DFT results

formula; space group; system; theory; hole eff. mass (directional harmonic avg.) [m0]
hafnium dioxide (HfO2); No. 29; -0.75% uniaxial strain parallel to [001]; HLE16; 2.100